DFT results

[DFT-r2SCAN] La3Au4Al4 (space group Immm): unit cell volume (22 atoms) = 506.4 Å³, volume per atom = 23.02 Å³